DFT results

DFT-PBEsol run on Co2Pt6Cu5Ni3 (C2) (remark: doubtful: it relaxed to a cell whose proportions differ from the given one's by over 8%; another spin order may be lower) finished: total magnetic moment per formula unit = 6.34 μB
DFT (r2SCAN) run on V2Ga5 (P4/mbm) finished: total magnetic moment per formula unit = 0.00 μB
r2SCAN+rVV10 run on Pd2Ge (Pnma) finished: total magnetic moment per formula unit = 0.00 μB
DFT (r2SCAN) run on delta-Ti3Hg (Pm-3m) finished: total magnetic moment per formula unit = 4.1 μB
PBE+U run on LiCuV3O7 (P21/m) (remark: another spin order may be lower) finished: total magnetic moment per formula unit = 3.0 μB
r2SCAN+rVV10 run on Sr2TaP2 (Pnma) finished: total magnetic moment per formula unit = 0.00 μB
DFT (r2SCAN) run on Nb9Mo7 (P4/mmm) finished: total magnetic moment per formula unit = 0.00 μB
hybrid DFT (HSE06) run on CoPt5 (P4/mmm) finished: total magnetic moment per formula unit = 4.25 μB